| crystal | space group | method | result |
|---|---|---|---|
| Ba$_8$P$_5$I | I$\bar{4}$, tetragonal | r2SCAN+rVV10 | electron mass (in the ab plane) 1.0 m_e; electron mass (along c) 0.33 m_e |
| K$_3$Tb$_3$HfS$_8$ | R$\bar{3}$m, rhombohedral | r2SCAN+rVV10 | electron mass (in the ab plane) 0.49 m_e; electron mass (along c) 1.5 m_e |
| SrLaO2(O2) | Cm | DFT-r2SCAN | electron mass (at 18° from a) 2.5 m_e; electron mass (at 18° from the normal to the ab plane) 4.6 m_e; electron mass (along b) 5.6 m_e |
| RbAgSbCl6 | P312 | r2SCAN+rVV10 | electron mass (along c) 49 m_e |